Computed values

formula & symmetry & theory & remark & formation energy from the elements [eV/atom] \\
\hline
tetragonal Co3FeMnNi3 & P4mm & SCAN & doubtful: it includes the strain energy of another functional's geometry & -0.08 \\
rhombohedral Ag3CeTe3 & R-3 & r²SCAN+rVV10 & - & -0.67 \\
rhombohedral La2Ni2Te & R-3m & DFT (r2SCAN) & - & -0.88 \\
trigonal Hf2S2Se8Sn3 & P3m1 & r²SCAN-L & doubtful: it includes the strain energy of another functional's geometry & -0.87 \\
monoclinic Cr2Na3Se6U & C2/m & DFT (r2SCAN) & - & -1.26 \\
orthorhombic In2Pd3SnY3 & Amm2 & DFT (r2SCAN) & - & -0.93 \\
orthorhombic Al3O6Sc & Pna2_1 & DFT (r2SCAN) & - & -3.41 \\
tetragonal BiCaHNa2 & P4/mmm & DFT (r2SCAN) & - & -0.64 \\
orthorhombic ordered In0.25Al0.75As0.75Sb0.25 & Amm2 & DFT (r2SCAN) & - & -0.46 \\
rhombohedral Ga2I6KLa & R3 & r²SCAN+rVV10 & - & -1.11 \\
SrCoSi & P4/nmm & r²SCAN+rVV10 & - & -0.42 \\
triclinic Au2Cr3Hf4O24Si3 & P1 & DFT (r2SCAN) & - & -2.54 \\